Computed values

## Ta5Sb [P2/m]
WC results
DOS within ~0.2 eV of E_F: 0.693 states/eV per atom

## Zr3Ni3Sb4 [I-43d]
HSE06+SOC results
intrinsic carrier concentration n_i at T = 300 K: 9.5e+14 per cm³
intrinsic carrier concentration n_i at T = 600 K: 6.1e+17 per cm³
intrinsic carrier concentration n_i at T = 900 K: 7.1e+18 per cm³

## Bi2MoO6 [Cmce]
r²SCAN+SOC results
remark: The undoped crystal's own electrons and holes change the coefficient by 10 μV/K or more up to 10¹⁹ per cm³ at 600 K and up to 10²⁰ at 900 K, and the second set's often at heavier doping and lower temperature too. Those values, of which some even have their sign reversed, hang on the gap, and on giving electrons and holes the same relaxation time. r2SCAN usually makes a gap too narrow
intrinsic electrical conductivity in the a direction divided by the relaxation time at 300 K: 0.0013 ×10¹⁸ per Ω m s
intrinsic electrical conductivity in the a direction divided by the relaxation time at 600 K: 0.35 ×10¹⁸ per Ω m s
intrinsic electrical conductivity in the a direction divided by the relaxation time at 900 K: 2.6 ×10¹⁸ per Ω m s
intrinsic σ/τ along b at 300 K: 0.00014 ×10¹⁸ per Ω m s
intrinsic σ/τ along b at 600 K: 0.025 ×10¹⁸ per Ω m s
intrinsic σ/τ along b at 900 K: 0.14 ×10¹⁸ per Ω m s

## tetragonal Ag2 In1 Sc2 [P4/mbm]
DFT-r2SCAN results
remark: metallic, and in good metals electrons carry most of the heat
B/G: 2.24
longitudinal sound velocity v_L: 4.48 km/s
sound velocity v_T (shear mode): 2.37 km/s
average sound speed v_avg: 2.64 km/s
T_Debye: 287 K
lower limit of lattice thermal conductivity: 0.68 W/m-K

## (111) cubic dititanium carbide surface, 4 Ti termination above 3 C
DFT-r2SCAN results
electron work function: 4.66 eV

## orthorhombic Ag1 B1 Ti1 [Cmcm]
DFT-PBEsol results
lowest q = 0 optical phonon frequency ν_opt (minus sign if imaginary): 149.0 cm⁻¹

## Cr0.75Bi1.25Te3 [R-3m], random solid solution
r²SCAN+rVV10 results
mean nearest-neighbor Bi–Te bond distance: 3.14 Å
mean nearest-neighbor Cr–Te bond distance: 2.82 Å

## rhombohedral F6 Ni1 Ru1 [R-3]
r²SCAN+U results
elastic stiffness C11: 70.8 GPa
elastic stiffness C12: 5.4 GPa
elastic stiffness C13: 37.0 GPa
elastic stiffness C33: 103 GPa
elastic stiffness C44: 49.4 GPa
elastic stiffness C14: -21.6 GPa

## orthorhombic Ag1 Ga2 Mg1 Zn1 [Cmcm]
DFT-r2SCAN results
incompressibility: 70 GPa

## Y12Co6In [Im-3]
DFT-r2SCAN results
number of interstitial electrons per formula unit: 1.35

## orthorhombic Ag1 Au1 Sr1 [Pnma]
DFT-r2SCAN results
unscreened plasma frequency: 4.24 eV
v_F,rms: 7.43 ×10⁵ m/s
bulk resistivity × electron mean free path: 21.3 ×10⁻¹⁶ Ω m²
min. plasma freq.: 3.80 eV
maximum plasma energy ħω_p: 4.73 eV
ρλ product along the best axis: 17.4 ×10⁻¹⁶ Ω m²

## C15 YNi2, using the lattice of CmNi2
AM05+SOC results
DOS within ~0.2 eV of E_F: 0.509 states/eV per atom
largest local magnetic moment (spin contribution): 0.000 Bohr magnetons

## orthorhombic Nb1 Pd4 Ti1 [Pmmm]
DFT-r2SCAN results
average net Bader charge per Ti atom: 1.47 e
average net Bader charge per Nb atom: 1.29 e
average net Bader charge per Pd atom: -0.69 e

## monoclinic O6 Sn1 Ta2 [C2/m]
DFT-r2SCAN results
V_zz(Sn): 3.92 ×10²¹ V/m²
EFG asymmetry parameter η at the Sn site: 0.21
V_zz(Ta): -14.0 ×10²¹ V/m²
EFG asymmetry parameter η at the Ta site: 0.22
Ta quadrupolar coupling magnitude: 1072 MHz
highest nuclear quadrupole resonance frequency of tantalum: 229 MHz

## rhombohedral La2 O6 Ru1 Sr1 [R-3], F_O, 1 out of 24
N12-SX results
remark: doubtful
theoretical widest DOS gap near the Fermi level E_F: 1.594 eV
theoretical ε(lowest unoccupied) − ε(highest occupied): 1.594 eV

## tetragonal C1 Fe1 Ni1 Y2 [P4/mmm]
DFT-r2SCAN results
number of 2p electrons per carbon atom in filled states: 3.5
DOS-weighted average of E − E_F over occupied C 2p states: -3.02 eV

## orthorhombic Ag2 S1 Se2 Sn1 [Cmc21], excess electron self-trapped as a small polaron
r²SCAN+rVV10 results
remark: no self-trapped carrier was found
self-trapping energy: 0.00 eV

## tetragonal Al3 Ga1 Ge4 Mn4 [I4mm]
DFT-PBEsol results
transverse wave speed c_T in a polycrystalline solid: 3.247 km/s
Debye characteristic temperature from elastic data: 443.4 K

## rhombohedral silver bismuth sulfide (AgBiS2) [R-3m]
r²SCAN+SOC results
remark: The undoped crystal's own electrons and holes change the coefficient by 10 μV/K or more up to 10¹⁹ per cm³ at 600 K and up to 10²⁰ at 900 K, and the second set's often at heavier doping and lower temperature too. Those values hang on the gap, and on giving electrons and holes the same relaxation time. r2SCAN usually makes a gap too narrow. HSE06 gives these bands a gap of 0.67 eV
undoped Seebeck coefficient at 300 K: 51 uV/K
undoped Seebeck coefficient at 600 K: 116 uV/K
undoped Seebeck coefficient at 900 K: 139 uV/K

## orthorhombic C1 Hf3 P1 [Cmcm]
DFT-r2SCAN results
CIELAB lightness L*: 75
redness (a*): 2
yellowness (b*): 6
metric chroma C*_ab: 6

## (100) tetragonal Cs1 Na1 Po1 surface [P4/nmm], 8.0-Å-thick slab
DFT (LDA) results
surface energy σ: 0.38 J/m2

## monoclinic Ge1 N4 Si1 Zn2 [Pc]
DFT-PBEsol results
theoretical bandgap: 2.66 eV

## rhombohedral Pd3 Se1 Te1 [R3]
PBEsol+DMFT results
maximum dynamically screened moment of a d shell in the paramagnetic state: 0.021 Bohr magnetons
largest unscreened (instantaneous) d-shell local moment: 0.778 Bohr magnetons
quasiparticle mass enhancement 1/Z: 1.056

## triclinic Ag2 As1 In1 S4 [P1]
DFT-r2SCAN results
remark: signs depend on the cell's orientation
11 component of the linear electro-optic tensor r: 11.3 pm/V
32 component of the linear electro-optic tensor r: 7.01 pm/V
43 component of the linear electro-optic tensor r: 6.62 pm/V
31 component of the linear electro-optic tensor r: 5.63 pm/V
12 component of the linear electro-optic tensor r: 5.08 pm/V
53 component of the linear electro-optic tensor r: 4.93 pm/V

## tetragonal In8 Ir1 Sc2 [P4/mmm]
DFT-r2SCAN results
number of 3d electrons per scandium atom in filled states: 2.0
DOS-weighted average of E − E_F over occupied Sc 3d states: -1.84 eV
number of 5d electrons per iridium atom in filled states: 8.2
DOS-weighted average of E − E_F over occupied Ir 5d states: -2.83 eV
number of 5s electrons per indium atom in filled states: 1.1
DOS-weighted average of E − E_F over occupied In 5s states: -5.97 eV

## orthorhombic Pt1 Sn1 Zn1 [Pnma]
DFT-r2SCAN results
imaginary part of the interband dielectric function at 0.5 eV: 90
imaginary part of the interband dielectric function at 0.75 eV: 71
imaginary part of the interband dielectric function at 1 eV: 37
imaginary part of the interband dielectric function at 1.25 eV: 21
imaginary part of the interband dielectric function at 1.5 eV: 15
imaginary part of the interband dielectric function at 2 eV: 7.2

## YF3 [Pnma], Cu migration by the interstitial mechanism, orthorhombic, charge +1
DFT-r2SCAN results
E_m along [0 1 0]: 0.71 eV
upper bound to the energy barrier for migration in three dimensions: 1.03 eV

## orthorhombic Nb1 Pt2 Sn2 Y1 [Pmn21], positive charge carriers (holes)
r²SCAN+SOC results
remark: The undoped crystal's own electrons and holes change the coefficient by 10 μV/K or more up to 10¹⁸ per cm³ at 600 K and up to 10¹⁹ at 900 K, and the second set's often at heavier doping and lower temperature too. Those values, of which some even have their sign reversed, hang on the gap, and on giving electrons and holes the same relaxation time. HSE06 gives these bands a gap of 0.93 eV
S (600 K, doping 1e+18 cm⁻³): 481 uV/K
S (600 K, doping 1e+19 cm⁻³): 428 uV/K
S (600 K, doping 1e+20 cm⁻³): 235 uV/K
S (600 K, doping 1e+21 cm⁻³): 80 uV/K

## Y2Rh4Ga3 [Cmce]
DFT-r2SCAN results
Rh–Ga nearest-neighbor distance: 2.48 Å
Y–Rh nearest-neighbor distance: 2.90 Å

## monoclinic Na2 Pd1 Rh2 Se6 [C2/m]
DFT-r2SCAN results
theoretical direct band gap: 0.83 eV

## rhombohedral La1 S1 Se1 Tl1 [R3m]
r²SCAN+rVV10 results
m_e* (∥ ab): 1.5 m0
effective electron mass in the c direction: 1.8 m0

## monoclinic As1 Ba3 Sb1 [P21/c]
r²SCAN+rVV10 results
electron density-of-states effective mass: 1.9 m0
effective density of states in the conduction band at 300 K: 6.7e+19 per cm³
energy separation between the two lowest conduction bands: 0.00 eV
hole effective mass m_p*: 1.9 m0
density of states effective mass of holes: 5.3 m0
effective density of states in the valence band at 300 K: 3.1e+20 per cm³